DFT results

At the r²SCAN with spin–orbit coupling level, NbMnNi2 [P4/mmm, #123] shows a MAE/V of -0.46 MJ/m³ and a spin magnetization of 0.42 T.

At the r²SCAN with spin–orbit coupling level, Zr2FeGe2 [P4/mbm, #127] shows a MAE/V of -0.86 MJ/m³ and a magnetocrystalline anisotropy (MCA) of -0.47 meV per magnetic atom.

At the r²SCAN with spin–orbit coupling level, TaCrGa [Imma, #74] shows a MAE/V of 6.57 MJ/m³ and a magnetocrystalline anisotropy (MCA) of 1.8 meV per magnetic atom.

At the r²SCAN with spin–orbit coupling level, Mn6Ge2CN [P-4m2, #115] shows a MAE/V of 0.17 MJ/m³ and a magnetocrystalline anisotropy (MCA) of 0.023 meV per magnetic atom.

According to r²SCAN with spin–orbit coupling, Cu3MnSe4 [I-42m] has a MAE/V of -0.14 MJ/m³, a magnetocrystalline anisotropy (MCA) of -0.15 meV per magnetic atom and a spin magnetization of 0.16 T.

According to r²SCAN with spin–orbit coupling, V4GaAsN2 [P-6m2] has a MAE/V of -0.24 MJ/m³ and a magnetocrystalline anisotropy (MCA) of -0.035 meV per magnetic atom.

At the r²SCAN with spin–orbit coupling level, TiPdCuAu [I-4m2, #119] shows a MAE/V of 0.14 MJ/m³ and a spin magnetization of 0.12 T.

At the r²SCAN with spin–orbit coupling level, Fe11Co5 [P4/mmm, #123] shows a MAE/V of 0.11 MJ/m³, a magnetocrystalline anisotropy (MCA) of 0.0078 meV per magnetic atom, a magnetic anisotropy field HK of 0.11 T, a magnetic hardness parameter of 0.15, a theoretical limit of the magnetic energy product (BH)_max of 208 kJ/m³ and a spin magnetization of 2.48 T.

According to r²SCAN with spin–orbit coupling, LaMnCuC [P4/nmm] has a MAE/V of 0.79 MJ/m³ and a magnetocrystalline anisotropy (MCA) of 0.31 meV per magnetic atom.

According to r²SCAN with spin–orbit coupling, Mn2IBr2F [P3m1, #156] has a MAE/V of -0.76 MJ/m³ and a magnetocrystalline anisotropy (MCA) of -0.34 meV per magnetic atom.

According to r²SCAN with spin–orbit coupling, NbMn2Pt3 [P4/mmm, #123] has a MAE/V of 1.40 MJ/m³ and a magnetocrystalline anisotropy (MCA) of 0.40 meV per magnetic atom.

At the r²SCAN with spin–orbit coupling level, Ni6ZnGa [P4/mmm] shows a MAE/V of 0.039 MJ/m³, a magnetocrystalline anisotropy (MCA) of 0.0035 meV per magnetic atom and a spin magnetization of 0.32 T.